Simulation summary

Compound & Symmetry & System & Theory & Result \\
\hline
tetragonal Ni2Mo2Si3Ge & P4mm & - & WC & energy of formation -0.19 eV per atom \\
tetragonal Al4C2SeS & I-4 & B atom occupying a C lattice site (BC), Wyckoff position 2c at (0, 0.5, 0.25) & r²SCAN with HSE06 band edges & transition level above valence band (+2/+1) 0.15 eV; transition level below conduction band (+2/+1) 2.14 eV; transition level above valence band (+1/0) 0.68 eV; transition level below conduction band (+1/0) 1.61 eV; transition level above valence band (0/-1) 1.39 eV; transition level below conduction band (0/-1) 0.89 eV \\